Computed values

Formula  Symmetry  System  Functional  Remark  Result
monoclinic hafnia  -  V(Hf)-mediated Y(Hf) diffusion, net charge -5  HSE06  The guest and the vacancy have formal charges of one sign, so they may repel, and be kept together only by the definition; this method missed its lab check  activation energy for migration along [0 0 1] 2.66 eV
MnTa4C2S4  P2/m  -  r2SCAN  -  total magnetic moment per atom 0.0 μB/atom